HfSnS3 [Pnma], interstitial H by HSE06 -> (-/+) charge transition level above the VBM 1.34 eV, (-/+) charge transition level below the CBM 0.33 eV
CdZnSe2 [I-42d], Li on Zn's site by DD-RSH-CAM (remark: further charges may be stable) -> (-/+) charge transition level above the VBM 0.38 eV, (-/+) charge transition level below the CBM 2.07 eV
orthorhombic CaZrO3 [Pnma], Ca on Zr's site by HSE06 -> (2+/3+) charge transition level above the VBM 0.69 eV, (2+/3+) charge transition level below the CBM 4.97 eV
defect chalcopyrite CdAl2Te4 [I-4], Te on Cd's site by HSE06 (remark: further charges may be stable) -> (+/2+) charge transition level above the VBM 0.20 eV, (+/2+) charge transition level below the CBM 2.37 eV, (0/+) charge transition level above the VBM 0.59 eV, (0/+) charge transition level below the CBM 1.98 eV, (2-/0) charge transition level above the VBM 1.63 eV, (2-/0) charge transition level below the CBM 0.94 eV
4H-SiC [P63mc], Mg on Si's site next to Sc on Si's site by r2SCAN -> (0/+) charge transition level above the VBM -0.14 eV, (-/0) charge transition level above the VBM 0.33 eV, (2-/-) charge transition level above the VBM 0.77 eV, (3-/2-) charge transition level above the VBM 1.50 eV
AgCu2TaSe4 [P-42m], Ta_Cu by r²SCAN+rVV10 with HSE06 band edges -> (0/+) charge transition level above the VBM 1.03 eV, (0/+) charge transition level below the CBM 1.28 eV, (-/0) charge transition level above the VBM 2.07 eV, (-/0) charge transition level below the CBM 0.24 eV
ZnInGaO4 [Cmcm], Mn_Zn by r²SCAN with HSE06 band edges -> (2+/3+) charge transition level above the VBM 0.10 eV, (2+/3+) charge transition level below the CBM 2.64 eV, (+/2+) charge transition level above the VBM 0.72 eV, (+/2+) charge transition level below the CBM 2.02 eV, (0/+) charge transition level above the VBM 1.51 eV, (0/+) charge transition level below the CBM 1.23 eV
hexagonal La2O3, N_O–Sr_La by HSE06 (remark: N_O–Sr_La(+6) may not be converged; the host may rearrange around N_O–Sr_La(+4); N_O–Sr_La(+4) may not be converged) -> (4+/6+) charge transition level above the VBM 0.49 eV, (4+/6+) charge transition level below the CBM 4.81 eV
GaN, Ca_Ga–H_i by HSE06 -> (0/+) charge transition level above the VBM 0.04 eV, (0/+) charge transition level below the CBM 3.16 eV
alpha-Zn2V2O7 [C2/c], vanadium on the Zn site by HSE06 -> (2+/3+) charge transition level above the VBM 0.48 eV, (2+/3+) charge transition level below the CBM 3.56 eV, (+/2+) charge transition level above the VBM 1.86 eV, (+/2+) charge transition level below the CBM 2.18 eV, (0/+) charge transition level above the VBM 3.25 eV, (0/+) charge transition level below the CBM 0.79 eV
non-crystalline Si4N2O5, Al_Si, average over sites by HSE06 (remark: this method failed its lab check in oxides; a learned potential made the glass; HSE06 spreads holes too much in silica) -> (-/0) charge transition level above the VBM 0.92 eV, (-/0) charge transition level below the CBM 4.53 eV
perovskite CsCaF3, Ca_i by HSE06 -> (+/2+) charge transition level above the VBM 7.84 eV, (+/2+) charge transition level below the CBM 1.40 eV
Nb2MoO8 [P1], interstitial Mo by HSE06 -> (5+/6+) charge transition level above the VBM 1.54 eV, (5+/6+) charge transition level below the CBM 1.75 eV, (4+/5+) charge transition level above the VBM 1.93 eV, (4+/5+) charge transition level below the CBM 1.37 eV, (2+/4+) charge transition level above the VBM 2.81 eV, (2+/4+) charge transition level below the CBM 0.49 eV
HfZrO4 [Pc], Al_Hf–La_Zr, ordered alloy structure by r2SCAN (remark: the host may rearrange around Al_Hf–La_Zr(+1); a lower state of Al_Hf–La_Zr(+1) may be missing; Al_Hf–La_Zr(0) can rearrange into a lower defect; the host may rearrange around Al_Hf–La_Zr(0); Al_Hf–La_Zr can rearrange into a lower defect) -> (0/+) charge transition level above the VBM 0.26 eV
Cd3BeS4 [P-43m], N_S by HSE06 -> (2+/3+) charge transition level above the VBM 0.42 eV, (2+/3+) charge transition level below the CBM 2.33 eV, (+/2+) charge transition level above the VBM 0.63 eV, (+/2+) charge transition level below the CBM 2.13 eV, (-/+) charge transition level above the VBM 0.79 eV, (-/+) charge transition level below the CBM 1.97 eV
MgSn2O5 [Cmcm], v_O, 8f site at (0, 0.05, 0.12) by r²SCAN with HSE06 band edges (remark: further charges may be stable) -> (+/2+) charge transition level above the VBM 2.39 eV, (+/2+) charge transition level below the CBM 1.21 eV, (0/+) charge transition level above the VBM 2.57 eV, (0/+) charge transition level below the CBM 1.04 eV
sinoite (Si2N2O), Al_Si–N_O by PBE0 -> (-/0) charge transition level above the VBM 1.87 eV, (2-/-) charge transition level above the VBM 3.93 eV
CuAlSnSe4 [I-4], N_Se by DD-RSH-CAM (remark: further charges may be stable) -> (-/0) charge transition level above the VBM 1.50 eV, (-/0) charge transition level below the CBM 0.48 eV
Ca4NiO6 [R-3c], v_O by HSE06 (remark: further charges may be stable) -> (+/2+) charge transition level above the VBM 0.41 eV, (+/2+) charge transition level below the CBM 2.63 eV
Ag3NSeO3 [R3c], O_N by r²SCAN with HSE06 band edges (remark: further charges may be stable; Its formation energy is below zero at every Fermi level, so either the crystal takes up this defect in bulk, or a competing phase that would limit it isn't listed) -> (-/+) charge transition level above the VBM 1.30 eV
Ag2InGaTe4 [I-4], interstitial H by HSE06 -> (-/+) charge transition level above the VBM 0.76 eV, (-/+) charge transition level below the CBM 0.37 eV
CuC2N3 [Cmcm], v_N, Wyckoff 4c, x = 0, y = 0.28, z = 0.25 by DD-RSH-CAM -> (0/+) charge transition level above the VBM 2.70 eV, (0/+) charge transition level below the CBM 2.09 eV, (-/0) charge transition level above the VBM 3.41 eV, (-/0) charge transition level below the CBM 1.38 eV
Mg2CdO3 [P-3m1], Mg_i by HSE06 (remark: further charges may be stable) -> (+/2+) charge transition level above the VBM 2.62 eV, (+/2+) charge transition level below the CBM 1.03 eV, (0/+) charge transition level above the VBM 3.21 eV, (0/+) charge transition level below the CBM 0.44 eV
Mg4TeSe2S [P-4m2], F_Se by r²SCAN+rVV10 with HSE06 band edges (remark: further charges may be stable) -> (-/+) charge transition level above the VBM 2.02 eV, (-/+) charge transition level below the CBM 0.85 eV